First-principles data

AlCuTe2 in P3m1 / PBEsol+D3(BJ) / conventional cell volume 104.4 Å³ / number of formula units Z 1
AlGaSb2 in P-4m2 / DFT (r2SCAN) / unit cell volume 116.9 Å³ / number of atoms in the cell 4
In8As7NS32 in P-4 / r2SCAN+rVV10 / cell volume 1188 Å³ / number of atoms in the cell 48
Mn2Ni3Si3 in Pbam / DFT (r2SCAN) / cell volume V (16 atoms) 182.1 Å³
Ge3HfRu4 in Pmmm / PET-MAD-S 1.6 (machine-learned potential) / volume of the conventional unit cell (Z = 1) 115.7 Å³ / volume per atom 14.46 Å³
AgGa5Zn8 in I-4 / DFT (r2SCAN) / cell volume V 473.5 Å³ / number of formula units Z 2
Ge5S2Se3 in C2/m / MACE-MPA-0 (machine-learned potential) / volume of the unit cell 434.4 Å³ / number of formula units Z 2 / volume per atom 21.72 Å³
VPN3 in C2/c / DFT (r2SCAN) / volume of the unit cell (40 atoms) 380.0 Å³
AgCo2Cu in P4mm / EAM (force field) / volume of the unit cell (4 atoms) 52.38 Å³ / volume per atom 13.10 Å³
CdLuSn2 in P4/nmm / DFT (PBEsol) / cell volume (Z = 2) 185.3 Å³ / volume per atom 23.16 Å³
InLiS in Pma2 / rVV10 / cell volume (12 atoms) 265.1 Å³
AsAu4Ba2Ca2P3 in Cm / DFT (PBEsol) / unit cell volume (24 atoms) 546.6 Å³
Hg2CdZnTe4 in I-42m / r2SCAN+rVV10 / cell volume V 526.4 Å³ / number of formula units Z 2
F7IrTe in P21/m / r2SCAN+rVV10 / cell volume V 288.7 Å³ / number of atoms in the cell 18
HfMo2O8Ti in Pmmm / PET-OMat-S (machine-learned potential) / volume of the unit cell 142.7 Å³ / number of formula units Z 1 / volume per atom 11.89 Å³
Ir7Rh in Fm-3m / DFT (PBEsol) / unit cell volume 447.2 Å³ / number of formula units Z 4